{"formula": "PtRh", "sg": "P4/mmm", "xc": "CHGNet 0.3.0 (machine-learned potential)", "volume of the conventional unit cell (Z = 1) [Å³]": 29.88}
{"formula": "Pd6La2B", "sg": "R-3m", "xc": "r2SCAN", "volume of the conventional unit cell (hexagonal axes) [Å³]": 471.7, "number of formula units Z": 3, "volume per atom [Å³]": 17.47}
{"formula": "Cs3BiF6", "sg": "R-3", "xc": "r2SCAN", "volume of the conventional unit cell (hexagonal axes) [Å³]": 1628, "number of formula units Z": 6, "volume per atom [Å³]": 27.13}
{"formula": "CsLiCdO2", "sg": "C2/m", "xc": "r2SCAN+rVV10", "volume of the conventional unit cell [Å³]": 332.5, "number of formula units Z": 4}